DFT results

IrP2 in P21/c was studied in r2SCAN+D3(BJ)-ATM, where its unit-cell volume (12 atoms) equals 181.7 Å³ and its volume per atom equals 15.14 Å³.
Within r²SCAN, Na2ZnCl4 in Cmmm is found to have a unit-cell volume of 331.0 Å³ and a number of atoms in the cell of 14.
Within SevenNet-0 (machine-learned potential), ordered ScAl0.5Ga0.5O3 in Cm is found to have a unit-cell volume (20 atoms) of 237.3 Å³.
SrHgCdF6 in P3m1 was studied in r²SCAN, where its unit-cell volume equals 130.0 Å³, its number of formula units Z equals 1 and its volume per atom equals 14.45 Å³.
ZrAuAl in P63mc was studied in r2SCAN-L, where its unit-cell volume (6 atoms) equals 113.1 Å³.
Within vdW-DF-C09, InTe-I is found to have a unit-cell volume of 505.1 Å³ and a number of formula units Z of 8.
LuBrI2 in P21/m was studied in rVV10, where its unit-cell volume equals 290.8 Å³, its number of atoms in the cell equals 8 and its volume per atom equals 36.35 Å³.
Within EAM (force field), L12 PtCu3 is found to have a unit-cell volume (4 atoms) of 47.19 Å³ and a volume per atom of 11.80 Å³.